Simulation summary

fluorite-type AuGa2 by rVV10 -> unit cell volume 250.8 Å³, number of formula units Z 4, volume per atom 20.90 Å³
cadmium(II) selenide (CdSe) in P4_2/mnm, no. 136 by LAK -> unit cell volume 255.0 Å³, number of formula units Z 4
Nb2MoWSe8 in Pm by rev-vdW-DF2 -> unit cell volume 252.5 Å³, number of formula units Z 1
CaZr2Ir2 in Fmmm, no. 69 by HSE12s -> unit cell volume (20 atoms) 445.5 Å³
Na2VO3 in C2/c by r2SCAN -> unit cell volume (48 atoms) 514.1 Å³
Ca2AlGaO5 in Cm by r2SCAN -> unit cell volume (36 atoms) 423.7 Å³
Zn2Sn3O8 in C2/m by rigid-ion Morse (force field) -> unit cell volume (Z = 2) 320.1 Å³
cubic potassium hexabromorhenate(IV) in Fm-3m, no. 225 by SevenNet-l3i5 (machine-learned potential) (remark: not the ground state) -> unit cell volume (36 atoms) 1212 Å³